Calculated properties

Task: estimate the r2SCAN+rVV10 result for the (110) facet of AgIn₅S₈ (silver indium sulfide) (No. 216).
Answer: E_surf 0.67 J m⁻²

Task: estimate the r²SCAN result for the (110) facet of Co-Al compound CoAl₆ (No. 63) (terminated by Al over 2 Al).
Answer: E_surf 1.08 J m⁻²

Task: estimate the r2SCAN+rVV10 result for a BaCaMgSbAs(100) slab (No. 36) (terminated by BaCaMgSbAs over BaCaMgSbAs).
Answer: E_surf 0.88 J m⁻²

Q: What does r²SCAN give for the (011̄5) facet of Ca₃Sc₄O₉ (calcium scandium oxide) (No. 146)?
A: The E_surf is 1.37 J m⁻².